Calculations on PtNb<sub>4</sub> in Fmmm with DFT (PBEsol) yield an incompressibility of 203 GPa.
With DD-RSH-CAM, we obtain for As<sub>S</sub> in ZrS<sub>3</sub> in Cmcm (Wyckoff position 8g (0.2, 0.91, 0.25)) a (3+/2+) charge transition level above the VBM of 0.41 eV, a (3+/2+) charge transition level below the CBM of 1.70 eV, a (2+/+) charge transition level above the VBM of 0.52 eV, a (2+/+) charge transition level below the CBM of 1.58 eV, a (+/0) charge transition level above the VBM of 0.98 eV and a (+/0) charge transition level below the CBM of 1.12 eV.